Formula, Symmetry, Case, Method, Remark, Result
BAs, F-43m, "Ti migration by the interstitial mechanism, zinc-blende, charge 0, unpaired electrons: 2", DFT-r2SCAN, -, migration barrier (in all three dimensions) 2.93 eV
tetragonal Ca2Sr2BaF10, I4/mmm, -, DFT-r2SCAN, -, bulk over shear modulus 2.25; longitudinal sound speed 5.43 km/s; transverse sound speed 2.87 km/s; mean sound speed 3.21 km/s; Debye temperature 381 K; minimum lattice thermal conductivity 0.99 W/(m K)
CoPt4, I4/mmm, -, DFT-r2SCAN, -, log moment slope with log volume 0.61; hydrostatic bulk modulus 252 GPa
tetragonal WO3(001) covered by triclinic HfZrO4(001) [baddeleyite (001)], -, -, r²SCAN+rVV10, -, work of separation 1.52 J/m²; shortest distance across 1.88 Å
C10H7Br3N2O, P-1, -, r²SCAN + SOC, -, valence spin splitting 0.00 meV; valence spin splitting coefficient α 0.00 eV Å; conduction spin splitting 0.00 meV; conduction spin splitting coefficient α 0.00 eV Å
rhombohedral SnCdNa2Br6, R3, -, DFT-r2SCAN, -, lowest optical phonon at the zone centre (negative if imaginary) 49.00 cm⁻¹; mean electronic relative permittivity 3.970; long-wavelength refractive index (mean over directions) 1.992
ZrTaSi, Pnma, -, DFT-r2SCAN, -, bulk modulus 171 GPa
rhombohedral Ga6InP7, R3m, at 2 GPa, HISS, -, calculated band gap 2.17 eV
orthorhombic LaKSi, Cmcm, -, DFT-r2SCAN, the magnetic order is undecided, largest atomic moment 0.03 μB; magnetisation 0.01 T; size of the spin polarisation at Fermi level 1 %
cubic BiAuCaBa, F-43m, -, r²SCAN+rVV10, -, bulk modulus 40 GPa
rhombohedral BiSiTe3, R-3, hole carriers, HSE06 + SOC, -, Seebeck coefficient at 900 K (doping 1e+18 per cm³) -13 μV/K; Seebeck coefficient at 900 K (doping 1e+19 per cm³) 311 μV/K; Seebeck coefficient at 900 K (doping 1e+20 per cm³) 212 μV/K; Seebeck coefficient at 900 K (doping 1e+21 per cm³) 68 μV/K
a-TiPbNbOx (Ti:Pb:Nb = 71:20:9), -, -, r²SCAN+rVV10, a learned potential made the glass; this method failed its lab check; its conductivities tend to be low, Allen-Feldman thermal conductivity (600 K) 1.06 W/(m K)
Cd5Se3Te2, R3m, +1.5% uniaxial strain along [0001], N12, -, volume 31.1 Å³ per atom
monoclinic Si, P21/m, at 2 GPa, DFT-r2SCAN, -, lowest optical phonon at the zone centre (negative if imaginary) 80.43 cm⁻¹
monoclinic GeSe2, P21/c, -, GW (G₀W₀@r²SCAN), -, calculated smallest direct gap 3.161 eV
tetragonal BiRh2Mg, I4/mmm, -, DFT-r2SCAN, -, plasma frequency 4.64 eV; rms Fermi velocity 7.23 ×10⁵ m/s; resistivity times mean free path 18.1 ×10⁻¹⁶ Ω m²; lowest plasma frequency 2.99 eV; highest plasma frequency 6.83 eV; resistivity times mean free path along best axis 8.68 ×10⁻¹⁶ Ω m²
orthorhombic VO2 (010) surface, Pca21, "O-terminated, with V, O and O beneath", r²SCAN+U, -, filled surface states above valence top 0.27 eV; tensile surface stress averaged over directions -3.4 N/m
orthorhombic Ir3Zr2Hf, Cmcm, -, "r²SCAN, with independent particles", -, film's extinction coefficient k at 365 nm 2.46; film's refractive index n at 365 nm 3.04
amorphous Hf60Al16Zr16Si8 oxide, -, -, r²SCAN+rVV10, a learned potential made the glass, Cahill-Pohl minimum thermal conductivity at 300 K 1.0 W/(m K); Cahill-Pohl minimum thermal conductivity at high temperature 1.1 W/(m K); longitudinal speed of sound 5.18 km/s; transverse speed of sound 2.74 km/s
Zr2Pd3Cu, P4mm, -, DFT-r2SCAN, -, wavelength (dip in reflectance) 700 nm; reflectance (dip in reflectance) 34 %
monoclinic Zn5MgCs4Te8, C2, -, DFT-r2SCAN, -, energy of formation -0.93 eV per atom
"a-Si0.588N0.412:H (15 at.% H, 2.273 g/cc)", -, -, r²SCAN+rVV10, a learned potential made the glass, Cahill-Pohl minimum thermal conductivity at 300 K 1.3 W/(m K); Cahill-Pohl minimum thermal conductivity at high temperature 1.6 W/(m K); longitudinal speed of sound 7.78 km/s; transverse speed of sound 4.68 km/s
CoTeO4, P21/c, -, r²SCAN+U shifted to the HSE06 gap, -, refractive index at 589 nm (at 16° from c) 2.16; refractive index at 589 nm (along b) 2.19; refractive index at 589 nm (at 38° from a) 2.28
monoclinic VTiCrTe4, Cm, -, DFT-r2SCAN, -, net moment 1.00 μB per atom